Calculated properties

At the r2SCAN+rVV10 with HSE06 band edges level, a missing oxygen atom in Ba2OTe (space group P4/nmm, no. 129) (remark: further charges may be stable) shows a number of unpaired electrons in the +2 charge state of 0.00 and a number of unpaired electrons in the +1 charge state of 1. According to r²SCAN, LaMgPt2Zn2 (space group P-3m1, no. 164) has an absorption cross section per unit volume of a small sphere in water from 400 to 700 nm of 20 μm²/μm³ and an absorption cross section per unit volume of a small sphere in water from 700 to 1350 nm of 4.9 μm²/μm³. According to r2SCAN+rVV10 with HSE06 band edges, the 1L-InSe/Ti2CCl2 interface (remark: this method failed a lab check: a barrier's change between two contacts, against spectra) has an n-SBH of 0.856 eV and a p-SBH of 1.556 eV. According to r²SCAN, Ga2Ge4O14Ra3 (space group P321, no. 150) has an electric field gradient Vzz at Ra of -39.4 ×10²¹ V/m², an EFG asymmetry parameter η at the Ra site of 0.93, an electric field gradient Vzz at Ga of -7.06 ×10²¹ V/m², an EFG asymmetry parameter η at the Ga site of 0.00, a size of the Ga NMR quadrupolar coupling CQ of 29.2 MHz and a highest nuclear quadrupole resonance frequency of gallium of 14.6 MHz. At the r²SCAN level, AuS2Sc (space group R-3m, no. 166) (for T = 300 K) shows an upper cut-off frequency enclosing 50% of the integrated spectral thermal conductivity κ(ω) for 100 nm grains of 71 cm^-1 and an upper cut-off frequency enclosing 90% of the integrated spectral thermal conductivity κ(ω) for 100 nm grains of 204 cm^-1. At the r²SCAN level, Ba2Mg5Ag4 (space group Fmmm) shows an unscreened intraband plasma energy of 3.74 eV, a minimum unscreened ħω_p over polarizations of 3.49 eV, a lowest-energy plasmon of 8.45 eV, a quasi-static Q_LSPR (−ε1/ε2) at 633 nm of 1.0, a percentage of solar radiation absorbed by an opaque slab of 28 % and a visible transmittance T_vis at a film thickness of 10 nm of 37 %. According to r2SCAN+rVV10, the (101) surface of Ga4Sb3As (space group I-42m) (ending in half a plane of As over Ga) has a Δz of surface As (positive away from the slab center) of -0.26 Å. At the HSE06 + SOC level, As2LaO2YZn2 (space group P4mm, no. 99) shows a Sa (undoped, 900 K) of -151 uV/K and a Seebeck tensor component Scc at 900 K without doping of -490 uV/K. According to r2SCAN with HSE06 band edges, a missing zinc atom in ilmenite-type zinc metastannate (space group R-3, no. 148) has a (4+/3+) thermodynamic transition level above the valence band edge of 0.13 eV, a (4+/3+) thermodynamic transition level below the conduction band edge of 3.22 eV, a (3+/2+) thermodynamic transition level above the valence band edge of 0.77 eV, a (3+/2+) thermodynamic transition level below the conduction band edge of 2.59 eV, a (-/2-) thermodynamic transition level above the valence band edge of 1.42 eV and a (-/2-) thermodynamic transition level below the conduction band edge of 1.94 eV. According to r2SCAN+U+rVV10, CoI4Rb2 (space group P21/m, no. 11) has a highest phonon frequency ω_max of 219 cm^-1 and a highest LO phonon frequency at Γ of 218 cm^-1. According to r²SCAN, SrIrF6 (space group R-3) (remark: doubtful: it relaxed to a cell whose proportions differ from the given one's by over 8%; without LO-TO splitting) has a highest-frequency Γ mode without LO–TO splitting of 622 cm^-1. At the PBEsol+DMFT level, Co5Cr2Mo (space group Cmmm, no. 65) shows a largest persistent d-electron local moment in the paramagnet of 0.436 μB, a max. instantaneous d moment of 2.086 μB and a quasiparticle mass renormalisation of 1.522.